DFT results

[PET-OMat-S (machine-learned potential)] ordered GaAs0.8Sb0.2 (space group Imm2, #44): softest optical mode frequency at q = 0 (negative if unstable) = 54.01 1/cm